| compound | theory | remark | result |
|---|---|---|---|
| defect chalcopyrite mercury gallium sulfide | r²SCAN | signs depend on the cell's orientation | bare electronic contribution to r41 -2.84 pm/V; bare electronic contribution to r63 -2.70 pm/V; bare electronic contribution to r51 0.56 pm/V; bare electronic contribution to r13 0.53 pm/V |
| melt-quenched amorphous (Nb2O5)0.109(TiO2)0.137(Ta2O5)0.034(TeO2)0.72 | r2SCAN+rVV10 | a learned potential made the glass | gravimetric density 5.310 g/cc; Young's modulus (Y) 57.529 GPa; mean cationic coordination number ⟨CN⟩ 4.613; average bond length 1.954 Å; energy of formation ΔE_f -1.856 eV per atom |